Simulation summary

Task: estimate the r2SCAN result for SrBi2InO6 [R3].
Answer: second-order elastic constant C11 172 GPa, second-order elastic constant C12 126 GPa, second-order elastic constant C13 88.8 GPa, second-order elastic constant C33 115 GPa, second-order elastic constant C44 39.8 GPa and second-order elastic constant C14 -8.9 GPa

Task: estimate the r2SCAN result for Mg₈Pd₂Si [No. 12].
Answer: second-order elastic constant C46 -0.6 GPa

Task: estimate the r2SCAN+U result for ZnV2O(PO4)2 [Pnma].
Answer: second-order elastic constant C11 235 GPa, second-order elastic constant C12 77.8 GPa, second-order elastic constant C13 66.1 GPa, second-order elastic constant C22 292 GPa, second-order elastic constant C23 39.9 GPa and second-order elastic constant C33 60.1 GPa

Q: What does r2SCAN give for PdGeS [Pca21]?
A: The second-order elastic constant C11 is 234 GPa, the second-order elastic constant C12 is 64.8 GPa, the second-order elastic constant C13 is 60.6 GPa, the second-order elastic constant C22 is 233 GPa, the second-order elastic constant C23 is 53.9 GPa and the second-order elastic constant C33 is 241 GPa.

Task: estimate the r2SCAN+rVV10 result for F₂MnN₂ [No. 12] (remark: elastically unstable).
Answer: second-order elastic constant C11 82.2 GPa, second-order elastic constant C12 32.1 GPa, second-order elastic constant C13 13.0 GPa, second-order elastic constant C22 82.0 GPa, second-order elastic constant C23 14.0 GPa and second-order elastic constant C33 19.9 GPa

Q: What does r2SCAN give for Hf₄IrPt₃ [No. 25]?
A: The second-order elastic constant C44 is 76.9 GPa, the second-order elastic constant C55 is 17.4 GPa and the second-order elastic constant C66 is 106 GPa.

Q: What does r2SCAN give for CuGe₂Mg₂ [No. 12]?
A: The second-order elastic constant C11 is 101 GPa, the second-order elastic constant C12 is 42.3 GPa, the second-order elastic constant C13 is 75.2 GPa, the second-order elastic constant C22 is 148 GPa, the second-order elastic constant C23 is 50.0 GPa and the second-order elastic constant C33 is 93.9 GPa.

Q: What does r2SCAN+rVV10 give for UCl₃·6H₂O [No. 13]?
A: The second-order elastic constant C44 is 5.9 GPa, the second-order elastic constant C55 is 8.8 GPa, the second-order elastic constant C66 is 10.8 GPa, the second-order elastic constant C15 is 4.1 GPa, the second-order elastic constant C25 is 1.7 GPa and the second-order elastic constant C35 is -1.6 GPa.

Task: estimate the r2SCAN result for Ir₂SiTi [No. 63].
Answer: second-order elastic constant C11 333 GPa, second-order elastic constant C12 163 GPa, second-order elastic constant C13 180 GPa, second-order elastic constant C22 353 GPa, second-order elastic constant C23 215 GPa and second-order elastic constant C33 485 GPa

Task: estimate the r2SCAN result for Li3Sr2NbN4 [Pnnm].
Answer: second-order elastic constant C44 43.6 GPa, second-order elastic constant C55 64.3 GPa and second-order elastic constant C66 54.5 GPa

Q: What does r2SCAN give for Co₃N₅Sr₃ [No. 2]?
A: The second-order elastic constant C24 is -6.5 GPa, the second-order elastic constant C25 is -3.4 GPa, the second-order elastic constant C26 is 12.9 GPa, the second-order elastic constant C34 is 2.7 GPa, the second-order elastic constant C35 is -16.9 GPa and the second-order elastic constant C36 is 3.8 GPa.

Task: estimate the r2SCAN result for Ga₁₂Mn [No. 229].
Answer: second-order elastic constant C11 133 GPa, second-order elastic constant C12 34.2 GPa and second-order elastic constant C44 37.4 GPa

Q: What does r2SCAN give for Au₅Pd₃ [No. 65]?
A: The second-order elastic constant C11 is 188 GPa, the second-order elastic constant C12 is 157 GPa, the second-order elastic constant C13 is 159 GPa, the second-order elastic constant C22 is 195 GPa, the second-order elastic constant C23 is 139 GPa and the second-order elastic constant C33 is 195 GPa.

Q: What does r2SCAN+U give for HfVO4 [C2/m]?
A: The second-order elastic constant C46 is -8.4 GPa.

Task: estimate the r2SCAN+rVV10 result for Y5Te4S [I4/mmm].
Answer: second-order elastic constant C11 116 GPa, second-order elastic constant C12 63.8 GPa, second-order elastic constant C13 37.4 GPa, second-order elastic constant C33 92.9 GPa, second-order elastic constant C44 22.4 GPa and second-order elastic constant C66 82.8 GPa

Task: estimate the r2SCAN result for Ag₃Ca₂Zn₂ [No. 12].
Answer: second-order elastic constant C46 3.6 GPa